First-principles data

* Mg4FeH6 (magnesium iron hydride) in Cmmm, No. 65, gap: HSE06, wavelength: 589, thickness: 500: r2SCAN with independent particles and HSE06's gap, where absorption reaches 1 per μm (remark: by direct transitions alone, 0.17 eV above the indirect gap) threshold energy hν for an absorption coefficient of 1 per micron 1.58 eV
* SbSCl in Pna21, No. 33: an independent-particle absorption spectrum (r2SCAN+D4, shifted to HSE06's gap) (remark: by direct transitions alone, 0.38 eV above the indirect gap) threshold energy hν for an absorption coefficient of 1 per micron 2.77 eV
* KCr2F6 (potassium chromium fluoride) in P-1, No. 2, gap: HSE06, wavelength: 589, thickness: 500: r2SCAN+U with independent particles and HSE06's gap, where absorption reaches 1 per μm threshold energy hν for an absorption coefficient of 1 per micron 2.78 eV
* LiAgSn2Te3 (lithium silver tin telluride) in R3m, No. 160, gap: HSE06, wavelength: 589, thickness: 500: r2SCAN with independent particles and HSE06's gap, where absorption reaches 1 per μm threshold energy hν for an absorption coefficient of 1 per micron 1.08 eV
* anti-Ruddlesden–Popper Ba4As2O: r2SCAN with independent particles and r2SCAN's gap, where absorption reaches 1 per μm threshold energy hν for an absorption coefficient of 1 per micron 1.04 eV
* BeInGaF4 (beryllium indium gallium fluoride) in Pnma, No. 62: r2SCAN with independent particles and HSE06's gap, where absorption reaches 1 per μm (remark: by direct transitions alone, 0.28 eV above the indirect gap) threshold energy hν for an absorption coefficient of 1 per micron 3.03 eV
* CdSeO3 in Pnma, No. 62, gap: HSE06, wavelength: 589, thickness: 500: r2SCAN with independent particles and HSE06's gap, where absorption reaches 1 per μm (remark: by direct transitions alone, 0.53 eV above the indirect gap) threshold energy hν for an absorption coefficient of 1 per micron 5.22 eV
* SrNb2WSe6 (strontium niobium tungsten selenide) in P-62m, No. 189: r2SCAN+rVV10 with independent particles and r2SCAN+rVV10's gap, where absorption reaches 1 per μm (remark: by direct transitions alone, 0.13 eV above the indirect gap) threshold energy hν for an absorption coefficient of 1 per micron 1.31 eV
* ZnSc2S4 in Fd-3m, gap: G0W0, wavelength: 589, thickness: 500: r2SCAN+rVV10 with independent particles and G0W0's gap, where absorption reaches 1 per μm (remark: 1.06 eV above the gap) threshold energy hν for an absorption coefficient of 1 per micron 3.11 eV
* Na3CdTcO6 (sodium cadmium technetium oxide) in C2, No. 5: r2SCAN with independent particles and HSE06's gap, where absorption reaches 1 per μm threshold energy hν for an absorption coefficient of 1 per micron 2.18 eV
* KAgBeF4 (potassium silver beryllium fluoride) in I-4, No. 82: an independent-particle absorption spectrum (r2SCAN+rVV10, shifted to HSE06's gap) (remark: by direct transitions alone, 0.99 eV above the indirect gap) threshold energy hν for an absorption coefficient of 1 per micron 5.80 eV
* K2Te3 (potassium telluride) in Immm, No. 71, gap: HSE06, wavelength: 589, thickness: 500: r2SCAN with independent particles and HSE06's gap, where absorption reaches 1 per μm (remark: by direct transitions alone, 0.62 eV above the indirect gap) threshold energy hν for an absorption coefficient of 1 per micron 1.76 eV
* SbSeBr in Pnma, No. 62: r2SCAN+rVV10 with independent particles and HSE06's gap, where absorption reaches 1 per μm (remark: by direct transitions alone, 0.37 eV above the indirect gap) threshold energy hν for an absorption coefficient of 1 per micron 2.26 eV
* CaBe2N2 (calcium beryllium nitride) in P-3m1, No. 164: r2SCAN with independent particles and HSE06's gap, where absorption reaches 1 per μm (remark: by direct transitions alone, 1.15 eV above the indirect gap) threshold energy hν for an absorption coefficient of 1 per micron 4.23 eV
* Sr2PtBr2 (strontium platinum bromide) in R-3m, No. 166: r2SCAN with independent particles and rev-vdW-DF2's gap, where absorption reaches 1 per μm threshold energy hν for an absorption coefficient of 1 per micron 1.83 eV
* I3Cl in Pmmn, No. 59: r2SCAN+rVV10 with independent particles and HSE06's gap, where absorption reaches 1 per μm (remark: by direct transitions alone, 0.38 eV above the indirect gap) threshold energy hν for an absorption coefficient of 1 per micron 2.38 eV
* BaAlH5 (barium aluminum hydride) in Pna21, No. 33, gap: G0W0, wavelength: 589, thickness: 500: r2SCAN with independent particles and G0W0's gap, where absorption reaches 1 per μm (remark: by direct transitions alone, 0.19 eV above the indirect gap) threshold energy hν for an absorption coefficient of 1 per micron 4.91 eV
* Ca2PI in R-3m, No. 166: r2SCAN+rVV10 with independent particles and HSE06's gap, where absorption reaches 1 per μm (remark: by direct transitions alone, 0.33 eV above the indirect gap) threshold energy hν for an absorption coefficient of 1 per micron 2.69 eV